compound & symmetry & method & unit-cell volume [Å³] & number of atoms in the cell & volume per atom [Å³] \\
\hline
Sc$_2$TiFe$_2$Ge$_3$ & Cmcm & DFT (PBE) & 513.9 & 32 & 16.06 \\